Compound; Symmetry; System; Method; Remark; Result
AlSe; P6₃/mmc, No. 194; -; r²SCAN+rVV10 and r²SCAN; -; "electron Fröhlich coupling constant 0.479; binding energy of the electron polaron 20 meV; effective mass of the electron polaron 0.53 m_0; Fröhlich coupling constant α for holes 0.701; polaron binding energy Ep (holes) 30 meV; polaronic hole mass 0.69 m_0"
Ba3Fe2RuO9; P63mc; -; r²SCAN+U; -; "mean Bader charge on barium atoms 1.61 e; mean Bader charge on iron atoms 1.88 e; mean Bader charge on ruthenium atoms 2.15 e; mean Bader charge on oxygen atoms -1.19 e"
AuP2; Cmmm; -; r2SCAN meta-GGA; -; "real part of the relative permittivity at 633 nm -1.4; imaginary part of the dielectric constant at a wavelength of 633 nm 10"
NbPt₂Cu; P4/mmm, No. 123; -; r2SCAN meta-GGA; -; "wavelength at the reflectance minimum 420 nm; dip reflectivity R_dip 53 %"
LiCa₃PtO₆; R-3c, No. 167; -; r2SCAN meta-GGA; -; "ρλ along the worst axis 53.2 ×10⁻¹⁶ Ω m²; degree of spin polarization of the current -99 %"
TaV₂MoO₆; R3, No. 146; pressure: 7.5 GPa; optB88-vdW+U; doubtful; net magnetization 0.30 μ_B/atom
SrLa5P6; C2/m; -; r²SCAN+rVV10; -; "average QTAIM atomic volume of Sr 19.2 Å³; average QTAIM atomic volume of La 22.5 Å³; average QTAIM atomic volume of P 33.9 Å³"
Zn₂Si₂AsP₃; C2, No. 5; H in an interstitial position (Hᵢ); HSE06 hybrid DFT; -; "(+/-) level relative to the valence band maximum 1.16 eV; (+/-) level's depth below the conduction band minimum 0.74 eV"
YAgMo₂O₈; C2/m, No. 12; -; r2SCAN meta-GGA; -; "modulus of rigidity (G) 36.0 GPa; E-modulus 97.3 GPa; Poisson ratio (ν) 0.35; mass density 5.66 g/cm3; bulk modulus of elasticity 108 GPa; Ranganathan–Ostoja-Starzewski anisotropy index 1.5"
Ba₃SbBO₃; P6₃/mmc, No. 194; -; perturbation theory (r²SCAN); -; ε_inf specified in the AMSET settings 5.0
wurtz-stannite Cu₂MnSiSe₄; -; -; r2SCAN meta-GGA; -; "site magnetic moment (max.) 4.27 μB; net magnetization 0.00 T; min(E_non-FM) − EFM -6 meV per magnetic atom"
MoOBr₃; P4₂nm, No. 102; -; r²SCAN+U+rVV10; -; atomic volume 25.4 Å³ per atom
C₁₄H₁₇NO₂; P2₁, No. 4; -; r²SCAN+rVV10 shifted to the HSE06 gap; -; "direct absorption onset at α = 1 μm⁻¹ 5.35 eV; calculated absorption onset relative to the band gap 0.00 eV; direct absorption onset at α = 10 μm⁻¹ 5.51 eV; 589 nm absorption coefficient due to k-conserving transitions 0.00 per μm; ideal PCE at 0.5 μm absorber thickness (direct transitions only) 0.0 %"
YNiAg; Cmcm; -; GGA-PBEsol; without LO-TO splitting; maximum zone-center phonon frequency (no LO-TO splitting) 194 cm-1
InPS; C2/m; -; r²SCAN+D3(BJ); -; atomic volume 24.9 Å³ per atom
CrSnSeF2; P4/mmm; -; r2SCAN meta-GGA; -; bulk modulus 65 GPa
Ca₄PtGa; C2/c, No. 15; -; r2SCAN meta-GGA; -; "electric field gradient Vzz at Ga 6.64 ×10²¹ V/m²; Ga quadrupolar asymmetry parameter ηQ 0.19; magnitude of the Ga quadrupole coupling constant 27.4 MHz; highest-frequency Ga NQR line 13.8 MHz"
Li(H2Se)(SeH); C2/m; -; r²SCAN+rVV10; -; "energy above the ground-state hull 39 meV/atom; E_coh 2.67 eV atom⁻¹; mass density 2.43 g/cm3"
AgNiSnS₄; Imma, No. 74; -; r2SCAN meta-GGA; -; density of states at the Fermi level with spin-orbit coupling 0.26 per eV per atom
Rb₃Ta₂NCl₁₀; I4/mmm, No. 139; -; r²SCAN+rVV10; -; E_form -1.95 eV atom⁻¹
C3H5LiO4; P21/c; (11-2) surface, ending in H (out of Li2H5CO) over Li2H4CO (out of Li2H5CO) and HO3, from the bulk band edges; HSE06 hybrid DFT; -; E_vac − E_CBM 0.74 eV
MgRh₂Ga₅; Immm, No. 71; -; r2SCAN meta-GGA; metallic, and in good metals electrons carry most of the heat; "B/G ratio 2.67; longitudinal acoustic velocity 4.30 km s⁻¹; transverse speed of sound 2.15 km s⁻¹; average elastic wave velocity vm 2.41 km s⁻¹; Debye temperature (ΘD) 285 K; minimum phonon thermal conductivity 0.76 W/m·K"
Ga₂GeO₅; Pnnm, No. 58; -; r2SCAN meta-GGA; -; energy separation between the two highest valence bands 0.00 eV
HfNb₃Mn₄; P4/mmm, No. 123; -; r2SCAN meta-GGA; -; "CIE L* 83; colour parameter a* -1; color parameter b* -1; CIELAB chroma 2"